{"formula": "La2CeO4S", "sg": "R-3m, #166", "xc": "r²SCAN+U", "unit cell volume (hexagonal axes) [Å³]": 416.6, "number of atoms in the cell": 24}
{"formula": "cadmium telluride (CdTe)", "sg": "P6_422, #181", "xc": "MACE-MPA-0 (machine-learned potential)", "conventional cell volume [Å³]": 193.0, "number of atoms in the cell": 6, "volume per atom [Å³]": 32.17}
{"formula": "TiFeSn3", "sg": "Cmce", "xc": "GGA-PBE", "volume of the unit cell (Z = 8) [Å³]": 809.2}
{"formula": "Hg2ZnTe3", "sg": "Immm, #71", "xc": "r²SCAN+rVV10", "unit cell volume [Å³]": 314.2, "number of atoms in the cell": 12}
{"formula": "MnAu6Ge", "sg": "I4/mmm, #139", "xc": "r²SCAN", "volume of the conventional unit cell (16 atoms) [Å³]": 280.5}
{"formula": "MgZn2Se2Te", "sg": "Cm", "xc": "MACE-MPA-0 (machine-learned potential)", "cell volume V [Å³]": 321.6, "number of atoms in the cell": 12, "volume per atom [Å³]": 26.80}
{"formula": "Ta3NbTi2C6", "sg": "P3m1, #156", "xc": "HISS", "volume of the conventional unit cell [Å³]": 127.0, "number of formula units Z": 1, "volume per atom [Å³]": 10.59}
{"formula": "Ba2Pd3Ag14", "sg": "R-3m, #166", "xc": "r²SCAN", "cell volume V (hexagonal axes, Z = 3) [Å³]": 1141, "volume per atom [Å³]": 20.01}
{"formula": "NaLaIn4I8", "sg": "I-4", "xc": "r²SCAN", "unit cell volume [Å³]": 1113, "number of atoms in the cell": 28}
{"formula": "Pb2SbAuTe5", "sg": "P3m1, #156", "xc": "rev-vdW-DF2", "conventional cell volume (9 atoms) [Å³]": 279.1}
{"formula": "Sc4CBiSb", "sg": "Cmcm, #63", "xc": "r²SCAN", "volume of the conventional unit cell [Å³]": 599.2, "number of atoms in the cell": 28}
{"formula": "HfZr2Ni4Ge2Si2", "sg": "Immm", "xc": "HSEsol", "unit cell volume (22 atoms) [Å³]": 309.0, "volume per atom [Å³]": 14.05}